DFT (r2SCAN) run on La2SiO7C (P-1, no. 2), for T = 300 K finished: 50% thermal conductivity accumulation frequency = 53 cm⁻¹, 90% thermal conductivity accumulation frequency = 238 cm⁻¹
DFT (r2SCAN) run on orthorhombic Nb2CuO6, for T = 600 K finished: 50% thermal conductivity accumulation frequency = 74 cm⁻¹, 90% thermal conductivity accumulation frequency = 283 cm⁻¹
r²SCAN+U run on Sr2FeO3Cl (P4/nmm), at 600 K finished: 50% thermal conductivity accumulation frequency = 70 cm⁻¹, 90% thermal conductivity accumulation frequency = 356 cm⁻¹
r²SCAN+rVV10 run on ScHBrCl (P6_3mc, no. 186), for T = 600 K finished: 50% thermal conductivity accumulation frequency = 73 cm⁻¹, 90% thermal conductivity accumulation frequency = 147 cm⁻¹
DFT (r2SCAN) run on CaHf(BO3)2 (R-3), at 300 K finished: 50% thermal conductivity accumulation frequency = 61 cm⁻¹, 90% thermal conductivity accumulation frequency = 200 cm⁻¹
DFT (r2SCAN) run on LiCaGaN2 (lithium calcium gallium nitride) (P2_1/c, no. 14), for T = 300 K finished: 50% thermal conductivity accumulation frequency = 81 cm⁻¹, 90% thermal conductivity accumulation frequency = 173 cm⁻¹
r²SCAN+rVV10 run on Ba3SeF3 (R-3, no. 148), for T = 300 K finished: 50% thermal conductivity accumulation frequency = 29 cm⁻¹, 90% thermal conductivity accumulation frequency = 67 cm⁻¹
DFT (r2SCAN) run on GeTe2O6 (P2_1/c, no. 14), for T = 600 K finished: 50% thermal conductivity accumulation frequency = 46 cm⁻¹, 90% thermal conductivity accumulation frequency = 110 cm⁻¹
DFT (r2SCAN) run on CoAsS (Pmn2_1, no. 31), for T = 300 K finished: 50% thermal conductivity accumulation frequency = 110 cm⁻¹, 90% thermal conductivity accumulation frequency = 215 cm⁻¹
DFT (r2SCAN) run on VCoSi (vanadium cobalt silicide) (F-43m, no. 216), for T = 600 K finished: 50% thermal conductivity accumulation frequency = 161 cm⁻¹, 90% thermal conductivity accumulation frequency = 282 cm⁻¹
DFT (r2SCAN) run on BaThP2O8 (C2/c, no. 15), for T = 600 K finished: 50% thermal conductivity accumulation frequency = 47 cm⁻¹, 90% thermal conductivity accumulation frequency = 547 cm⁻¹
DFT (r2SCAN) run on YSi3 (yttrium silicide) (I4/mmm, no. 139), for T = 600 K finished: 50% thermal conductivity accumulation frequency = 67 cm⁻¹, 90% thermal conductivity accumulation frequency = 176 cm⁻¹